First-principles data

BaSbAs (Amm2) | r²SCAN+rVV10 | conventional cell volume (Z = 4): 385.1 Å³
Cs2ThCl6 (P-3m1) | r²SCAN+rVV10 | unit cell volume (9 atoms): 294.0 Å³
TaNbAsP (Imm2) | DFT-PBEsol | cell volume (8 atoms): 130.6 Å³
RuW (Pmma) | r²SCAN+D3(BJ) | volume of the conventional unit cell (Z = 2): 58.25 Å³ | volume per atom: 14.56 Å³